DFT results

SbAsTe₃ (C2/m, no. 12) by strained cells' levels (r2SCAN, without spin-orbit coupling) → electron DP constant 1.8 eV
Sr3LuBi3 (Pnma) by strained cells' levels (r2SCAN, without spin-orbit coupling) → electron DP constant 2.6 eV